Formula  Symmetry  Case  Theory  3D migration barrier [eV]
Mg2C3  C2/m  Mg migration by the vacancy mechanism, charge: 2, path: the easiest that leads in all three directions  r2SCAN on a learned potential's paths  1.05
Zn3V2O8  Cmce  Zn vacancy diffusion, ion charge: 2, path: the easiest that leads in all three directions  r2SCAN on a learned potential's paths  1.14